DFT results

hexagonal TaCuSe$_2$ [P6$_3$mc, #186] by PET-OMat-S (machine-learned potential) => unit cell volume 151.8 Å³, number of atoms in the cell 8